crystal, symmetry, system, functional, cubic anharmonic force as a percentage of the harmonic force at classical thermal displacements, 4ph percentage of the scattering rate of heat-carrying modes, tunnelling contribution as a percentage of thermal conductivity
monoclinic SrFe₂(SO₃)₄, #10, at 300 K, r2SCAN+U, 15, 13, 11
rhombohedral Sr₃MgPtO₆ (strontium magnesium platinum oxide), #167, at 600 K, r2SCAN, 21, 10, 20